According to PBEsol+DMFT, NbPt2S3Te3 in No. 8 has an electronic heat capacity coefficient γ of 17.289 mJ/(mol K²).

According to r2SCAN+rVV10, NaPu3Cl8 in No. 166 has an energy above hull of 20 meV/atom, a cohesive energy of 4.30 eV/atom, a states at Fermi level of 1.01 per eV per atom, an unenhanced Sommerfeld coefficient of 28.6 mJ/(mol K²), a density of 5.54 g/cm³ and a formation energy with spin-orbit coupling of -2.333 eV/atom.

At the DFT-r2SCAN level, La11Cu4Zn9 in Cmmm shows an energy above hull of 28 meV/atom, a cohesive energy of 3.27 eV/atom, a states at Fermi level of 0.82 per eV per atom, an unenhanced Sommerfeld coefficient of 46.3 mJ/(mol K²) and a density of 6.71 g/cm³.

At the PBEsol+DMFT level, a (11-20)-oriented Ru3Co2Ni surface in No. 156 (film 3.9 angstroms in thickness) shows an electronic heat capacity coefficient γ of 146.52 mJ/(mol K²).

According to PBEsol+DMFT, YCoSi2 in No. 63 (using the LaCoSi2 cell parameters) has an electronic heat capacity coefficient γ of 14.408 mJ/(mol K²).

At the DFT-r2SCAN level, Y6In3O2 in No. 139 shows an energy above hull of 88 meV/atom, a cohesive energy of 4.91 eV/atom, a states at Fermi level of 0.41 per eV per atom, an unenhanced Sommerfeld coefficient of 10.7 mJ/(mol K²) and a density of 5.58 g/cm³.

According to DFT-r2SCAN, Mg3Pt2Zn in No. 65 has an energy above hull of 70 meV/atom, a cohesive energy of 3.64 eV/atom, a states at Fermi level of 0.30 per eV per atom, an unenhanced Sommerfeld coefficient of 4.20 mJ/(mol K²), a density of 9.16 g/cm³ and a formation energy with spin-orbit coupling of -0.617 eV/atom.

According to DFT-r2SCAN, Mg4TiN4 in No. 2 has an isochoric heat capacity (50 K) of 8.1 J/(mol K), an isochoric heat capacity (100 K) of 46.8 J/(mol K), an isochoric heat capacity (200 K) of 122.4 J/(mol K), an isochoric heat capacity (298 K) of 163.8 J/(mol K), an isochoric heat capacity (600 K) of 206.1 J/(mol K) and an isochoric heat capacity (1000 K) of 216.9 J/(mol K).

According to r2SCAN+U, TaMoO4 in No. 109 has an isochoric heat capacity (50 K) of 16.8 J/(mol K), an isochoric heat capacity (100 K) of 47.4 J/(mol K), an isochoric heat capacity (200 K) of 91.2 J/(mol K), an isochoric heat capacity (298 K) of 114.6 J/(mol K), an isochoric heat capacity (600 K) of 138.6 J/(mol K) and an isochoric heat capacity (1000 K) of 145.2 J/(mol K).

At the DFT-r2SCAN level, Ca2Ni3Si2 in No. 12 shows an energy above hull of 52 meV/atom, a cohesive energy of 4.44 eV/atom, a states at Fermi level of 0.49 per eV per atom, an unenhanced Sommerfeld coefficient of 8.05 mJ/(mol K²) and a density of 4.39 g/cm³.

According to DFT-r2SCAN, TaMn2Co3 in No. 65 has an energy above hull of 8 meV/atom, a cohesive energy of 5.01 eV/atom, a states at Fermi level of 0.32 per eV per atom, an unenhanced Sommerfeld coefficient of 4.50 mJ/(mol K²), a density of 10.17 g/cm³ and a formation energy with spin-orbit coupling of -0.249 eV/atom.

According to DFT-r2SCAN, Ca3CuGa3Sn2 in No. 189 has an energy above hull of 94 meV/atom, a cohesive energy of 3.28 eV/atom, a states at Fermi level of 0.23 per eV per atom, an unenhanced Sommerfeld coefficient of 4.95 mJ/(mol K²), a density of 5.14 g/cm³ and a formation energy with spin-orbit coupling of -0.478 eV/atom.

According to r2SCAN+rVV10, Sr2SbAs2 in P4/mbm has an energy above hull of 107 meV/atom, a cohesive energy of 3.51 eV/atom, a states at Fermi level of 0.56 per eV per atom, an unenhanced Sommerfeld coefficient of 6.65 mJ/(mol K²), a density of 5.39 g/cm³ and a formation energy with spin-orbit coupling of -0.953 eV/atom.

At the harmonic phonons in HSE06 (as a correction to r2SCAN's) level, Mg2CdO3 in No. 164 shows a vibrational entropy at 298 K by HSE06 of 112.2 J/(mol K), a harmonic heat capacity at 298 K by HSE06 of 120.0 J/(mol K), a ratio of the lowest phonon gap's upper edge to its lower (1 if there is no gap) by HSE06 of 1, a highest phonon at Γ without the LO shift by HSE06 of 605 cm⁻¹, a most imaginary phonon (negative, or 0 if there is none) by HSE06 of 0 cm⁻¹ and a lowest optical phonon at Γ (negative if imaginary) by HSE06 of 129 cm⁻¹.

According to DFT-r2SCAN, MgSe2 in No. 58 has a vibrational entropy (50 K) of 12.0 J/(mol K), a vibrational entropy (100 K) of 36.0 J/(mol K), a vibrational entropy (200 K) of 75.6 J/(mol K), a vibrational entropy (298 K) of 102.9 J/(mol K), a vibrational entropy (600 K) of 153.3 J/(mol K) and a vibrational entropy (1000 K) of 191.1 J/(mol K).

According to PBEsol+DMFT, Ti2TaNbC4 in No. 47 has an electronic heat capacity coefficient γ of 5.792 mJ/(mol K²).

According to DFT-r2SCAN, Ti2WMoC3 in No. 8 has an energy above hull of 52 meV/atom, a cohesive energy of 7.14 eV/atom, a states at Fermi level of 0.34 per eV per atom, an unenhanced Sommerfeld coefficient of 5.60 mJ/(mol K²), a density of 8.65 g/cm³ and a formation energy with spin-orbit coupling of -0.593 eV/atom.

According to r2SCAN+U, ZnMnSnO4 in No. 91 has a vibrational entropy (50 K) of 8.4 J/(mol K), a vibrational entropy (100 K) of 35.0 J/(mol K), a vibrational entropy (200 K) of 93.1 J/(mol K), a vibrational entropy (298 K) of 142.8 J/(mol K), a vibrational entropy (600 K) of 249.9 J/(mol K) and a vibrational entropy (1000 K) of 336.0 J/(mol K).

According to PBEsol+DMFT, Zr3TiO in No. 221 has an electronic heat capacity coefficient γ of 11.160 mJ/(mol K²).

According to DFT-r2SCAN, SnSi11 in No. 25 has a lowest optical phonon at the zone centre (negative if imaginary) of 76.20 cm⁻¹, a mean linear thermal expansion coefficient at 300 K of 2.850 10⁻⁶/K, a mean Grüneisen parameter at 300 K of 0.487, a heat capacity at constant pressure at 300 K of 243.0 J/(mol K) and an entropy at 298.15 K of 250.1 J/(mol K).

According to DFT-r2SCAN, V12Rh3Ga in Pmmm has an energy above hull of 5 meV/atom, a cohesive energy of 5.04 eV/atom, a states at Fermi level of 0.70 per eV per atom, an unenhanced Sommerfeld coefficient of 26.2 mJ/(mol K²) and a density of 7.69 g/cm³.

According to DFT-r2SCAN, AgAu2Bi in No. 123 has an energy above hull of 131 meV/atom, a cohesive energy of 2.92 eV/atom, a states at Fermi level of 0.30 per eV per atom, an unenhanced Sommerfeld coefficient of 2.84 mJ/(mol K²), a density of 14.44 g/cm³ and a formation energy with spin-orbit coupling of 0.143 eV/atom.

At the DFT-r2SCAN level, Bi3O4Cl in No. 15 shows a vibrational entropy (50 K) of 40.8 J/(mol K), a vibrational entropy (100 K) of 100.0 J/(mol K), a vibrational entropy (200 K) of 189.6 J/(mol K), a vibrational entropy (298 K) of 254.4 J/(mol K), a vibrational entropy (600 K) of 382.4 J/(mol K) and a vibrational entropy (1000 K) of 481.6 J/(mol K).

According to PBEsol+DMFT, Pd3InSn2 in No. 99 has an electronic heat capacity coefficient γ of 3.636 mJ/(mol K²).